First-principles data

At the r2SCAN, for the best-conducting or the mean polarisation level, Lu2YS4 [Cmmm] shows a photon energy at which the interband ε2 reaches 1 for the best-conducting or the mean polarization of 3.23 eV and a first plasmon energy Ep (best-conducting or mean polarisation) of 1.66 eV.
At the r2SCAN+rVV10, for the best-conducting or the mean polarisation level, YOTeBr [P4/nmm] shows a photon energy at which the interband ε2 reaches 1 for the best-conducting or the mean polarization of 1.31 eV and a first plasmon energy Ep (best-conducting or mean polarisation) of 15.86 eV.
According to r2SCAN+rVV10, for the best-conducting or the mean polarisation, CaScTaN3 [P3m1] has a photon energy at which the interband ε2 reaches 1 for the best-conducting or the mean polarization of 1.22 eV and a first plasmon energy Ep (best-conducting or mean polarisation) of 1.37 eV.